First-principles data

trigonal MgCa2Se3 (P-3m1) by SCAN -> conventional cell volume (6 atoms) 144.9 Å³
trigonal K2SiH6 (P-3m1) by PET-OMat-S+D3(BJ) (machine-learned potential) -> conventional cell volume (9 atoms) 105.7 Å³, volume per atom 11.74 Å³